Formula & Space group & System & Method & Median speed (heat carriers along the worst direction) [km/s] & Median lifetime (heat carriers along the worst direction) [ps] \\
\hline
2H-WSe2 & P63/mmc & at 600 K & r2SCAN+rVV10 & 1.1 & 47 \\